Simulation summary

Hf2PtPd (Amm2, #38) was studied in DFT (PBEsol), where its formation enthalpy equals -0.90 eV/atom.

VMnRu (I4mm, #107) was studied in r2SCAN meta-GGA, where its first-neighbor distance r(V–Ru) equals 2.52 Å and its first-neighbor distance r(V–Mn) equals 2.63 Å.

The Mössbauer signal from 121Sb nuclei in Tl2BiSbTe4 (P2/m, #10) was studied in r2SCAN+rVV10, where its δ(Sb) relative to InSb equals -6.77 mm/s.

La6GeSb2S3 (C2/m, #12) was studied in r2SCAN+rVV10, where its average Bader charge of La equals 1.60 e, its average Bader charge of Ge equals -1.87 e, its average Bader charge of Sb equals -1.63 e and its average Bader charge of S equals -1.48 e.